According to DFT-LDA, Zn3V (Pm-3m) (under an applied pressure of 4 GPa) (remark: without LO-TO splitting) has a highest zone-center phonon frequency of 302 cm⁻¹.